First-principles data

Sr-Y-Pt compound Sr3YPt8 (R3m); r²SCAN; 400–700 nm absorption cross section per volume of a sphere in water in the small-particle limit: 19 μm²/μm³; 700–1350 nm absorption cross section per volume of a sphere in water in the small-particle limit: 5.0 μm²/μm³
Hf2GeSi3 (I-4m2); r²SCAN; density: 8.58 g/cm³; energy above the lowest-energy combination of other phases: 33 meV atom⁻¹; cohesive energy: 5.64 eV/atom; Fermi-level density of states: 0.22 per eV per atom
NiV2(NH3)2O6 (Pnma); r2SCAN+U; V quadrupolar coupling constant C_Q (absolute value): 5.92 MHz; highest NQR transition frequency for V: 1.15 MHz
LaGa2AlS6 (lanthanum gallium aluminum sulfide) (C2/c); r²SCAN; electron eff. mass (2° off the (100) normal): 0.56 mₑ; electron mass parallel to the b-axis: 1.5 mₑ; effective mass m_n* for electrons 2° away from the c axis: 1.6 mₑ
Pt2Ti2GeSi (R3m), -1% biaxial strain in the (0001) plane; HSE; calculated smallest direct gap: 2.063 eV
Y4SbTe3 (Pm-3m); r2SCAN+rVV10; λ_dip (reflectance): 660 nm; reflectance R(λ_dip): 17 %
YNiZnSi2 (yttrium nickel zinc silicide) (I-4m2); r²SCAN; perceptual lightness L*: 73; colour parameter a*: 5; CIELAB b*: -2; CIELAB chroma C*: 5
SnZn3S2F6 (P-3m1); r²SCAN; first-order pressure coefficient of the electronic gap: -28.1 meV/GPa; calculated volumetric deformation potential of the energy gap: 1.23 eV; calculated direct-gap volume deformation potential a_V: 1.35 eV; bulk modulus: 43.6 GPa
RbPb2Cl5 (P21/c); rev-vdW-DF2; length of lattice vector a: 8.994 angstrom; b: 7.978 angstrom; c: 12.531 angstrom; β: 90.20 °
RbSrNbS4 (rubidium strontium niobium sulfide) (P2_1/m); r2SCAN+rVV10; E_form: -1.65 eV/atom
ZnSe (zinc selenide), p-type carriers; PBEsol on HSE06 bands + SOC; 300 K drift mobility: 81 cm²/Vs; weighted mobility μ_w at room temperature: 80 cm²/Vs; diffusivity at room temperature: 2.1 cm²/s; momentum relaxation time at room temperature: 31 fs; percent of resistivity from LA and TA phonons (rounded to the nearest 5%): 5; 300 K effective mass for conductivity calculations: 0.66 mₑ
P2/c InNbO4(110) on R-3c InF3(10-14); r2SCAN+rVV10; interface separation energy: 2.24 J/m²; d_min (film–substrate): 2.09 angstrom; dipole potential step across the interface: -2.94 eV
non-crystalline AlMgON (30.4 at.% Al, 14.3 at.% Mg, 45.9 at.% O and 9.4 at.% N); r2SCAN+rVV10 (remark: a learned potential made the glass; this method failed its lab check; its conductivities tend to be low); κ_AF at 600 K: 1.77 W/(m·K)
amorphous In85Sn10Ga5 oxide; r2SCAN+rVV10 (remark: a learned potential made the glass); density: 6.836 g/cm³; Young's modulus (Y): 112.541 GPa; average number of nearest neighbors per cation: 5.683; average bond length d_avg: 2.143 angstrom; per-atom formation energy: -1.790 eV/atom
CdSiCl6 (R-3); GGA-PBEsol; lowest zone-center optical phonon frequency (negative if imaginary): 68.83 cm-1
SrLaVO4 (strontium lanthanum vanadium oxide) (Cc); r2SCAN+U; energy above the hull (EAH): 0.0 meV atom⁻¹; density: 5.96 g/cm³